DFT (r2SCAN) run on Co₂Ge (space group P6̄2m) finished: cell volume = 104.7 Å³, number of formula units Z = 3
r2SCAN+SOC run on Ti₂VSiC₄ (space group P3m1) finished: unit cell volume = 95.50 Å³, number of formula units Z = 1
hybrid DFT (HSE06) run on AlNi₂Ta (space group P4/mmm) finished: volume of the conventional unit cell (Z = 1) = 51.27 Å³
SevenNet-0 (machine-learned potential) run on Na₃H₂F (space group I4/mmm) finished: unit-cell volume = 159.2 Å³, number of formula units Z = 2, volume per atom = 13.27 Å³
DFT (r2SCAN) run on Ir₂Sr (space group P6₃/mmc) finished: volume of the unit cell = 227.4 Å³, number of formula units Z = 4
r2SCAN-L run on Sn₂RuIrLaCa (space group Pmm2) finished: volume of the conventional unit cell = 146.1 Å³, number of formula units Z = 1
MACE-MPA-0 (machine-learned potential) run on HgLi₂SiSe₄ (space group I4̄2m) finished: unit-cell volume = 395.3 Å³, number of atoms in the cell = 16, volume per atom = 24.71 Å³
SevenNet-0 (machine-learned potential) run on ZnMgO₂ (space group R3̄m) finished: unit cell volume (hexagonal axes) = 119.1 Å³, number of formula units Z = 3